α-quartz GeO2 [P3121]
functional: DFT-LDA
unit cell volume: 116.5 Å³
number of formula units Z: 3

In₃Hg₃As₂PSe₃ [Cm]
functional: PET-MAD-S 1.6 (machine-learned potential)
cell volume: 682.2 Å³
number of formula units Z: 2

HfW2N2 [Immm]
functional: DFT-LDA
volume of the unit cell (10 atoms): 115.8 Å³

Fr3NpF7 [Cm]
functional: r2SCAN+U
volume of the unit cell: 566.7 Å³
number of formula units Z: 2
volume per atom: 25.76 Å³

ThAl2 [P6/mmm]
functional: r2SCAN meta-GGA
cell volume V: 70.35 Å³
number of formula units Z: 1

Si₈C₂Sn₅Ge [I4̄2m]
functional: r2SCAN meta-GGA
volume of the conventional unit cell: 689.8 Å³
number of formula units Z: 2
volume per atom: 21.56 Å³

InCuBi₂Se₅ [Cmc2₁]
functional: r2SCAN+rVV10
conventional cell volume (36 atoms): 910.4 Å³

Mg₃Sr₂O₅ [Immm]
functional: HISS
unit cell volume (Z = 2): 254.5 Å³

MoFeMn₂O₆ [P1]
functional: r2SCAN+U
unit-cell volume (10 atoms): 112.2 Å³

La2SnO5 [C2/c]
functional: r2SCAN+rVV10
volume of the conventional unit cell (32 atoms): 444.8 Å³
volume per atom: 13.90 Å³

BAl₃N₂P₂ [P3m1]
functional: HSE06 hybrid DFT
cell volume (Z = 1): 112.8 Å³
volume per atom: 14.10 Å³

TlSbTe₂ [R3m]
functional: PBE0
cell volume (hexagonal axes): 411.9 Å³
number of atoms in the cell: 12

Co₅MnHf₂B₂ [P4/mbm]
functional: r2SCAN meta-GGA
conventional cell volume (Z = 2): 227.0 Å³

HgAg₂GeTe₄ [I4̄2m]
functional: DFT (PBEsol)
unit-cell volume (16 atoms): 500.1 Å³

Zr₄Ca₃As₃ [I4/mmm]
functional: r2SCAN meta-GGA
cell volume: 918.4 Å³
number of atoms in the cell: 40
volume per atom: 22.96 Å³

CrAlNiGeO₆ [R3]
functional: r2SCAN+U
unit-cell volume (hexagonal axes): 279.3 Å³
number of atoms in the cell: 30
volume per atom: 9.310 Å³

Ga₃ZnBa [I4̄m2]
functional: r2SCAN meta-GGA
unit cell volume: 220.4 Å³
number of formula units Z: 2

PbAuY [P6₃/mmc]
functional: r2SCAN+rVV10
conventional cell volume: 145.1 Å³
number of atoms in the cell: 6

FeCaSrBaO₅ [Imm2]
functional: DFT (PBEsol)
remark: doubtful
cell volume V: 243.2 Å³
number of atoms in the cell: 18

AuRu₃Sc [P2₁/c]
functional: r2SCAN meta-GGA
unit cell volume: 1254 Å³
number of atoms in the cell: 80

Ti₃Cr₂GeO₁₁ [P1̄]
functional: r2SCAN+U
volume of the conventional unit cell (34 atoms): 344.8 Å³
volume per atom: 10.14 Å³

AuScGe [P6₃mc]
functional: DFT-LDA
unit cell volume: 106.9 Å³
number of atoms in the cell: 6

CrHf₂N [P3̄m1]
functional: HSE06 hybrid DFT
unit cell volume: 130.9 Å³
number of formula units Z: 2
volume per atom: 16.36 Å³

Bi₄Se₅ [P2₁/m]
functional: r2SCAN+rVV10
conventional cell volume: 1066 Å³
number of formula units Z: 4
volume per atom: 29.60 Å³

Si3Ge5 [P-43m]
functional: DFT-LDA
conventional cell volume: 167.0 Å³
number of formula units Z: 1

AlCd₂AsN₄ [Pmn2₁]
functional: r2SCAN meta-GGA
conventional cell volume: 206.5 Å³
number of atoms in the cell: 16
volume per atom: 12.90 Å³

1T-NiTe₂ [P3̄m1]
functional: DFT (PBE)
volume of the unit cell (Z = 1): 69.74 Å³

Al₅InSb₆ [Pm]
functional: PET-OMAD-S (machine-learned potential)
volume of the conventional unit cell (12 atoms): 359.4 Å³

Cs2LiScBr6 [R-3m]
functional: r2SCAN meta-GGA
volume of the unit cell (hexagonal axes, Z = 6): 1961 Å³

Mo₂Ti₃ [R3̄m]
functional: r2SCAN meta-GGA
cell volume (hexagonal axes): 243.0 Å³
number of atoms in the cell: 15

Cu₂GeSe₃ [Cc]
functional: SevenNet-0 (machine-learned potential)
volume of the unit cell (Z = 4): 533.7 Å³

NiLu₂B₂ [P4/mbm]
functional: DFT (PBE)
unit cell volume (Z = 2): 141.4 Å³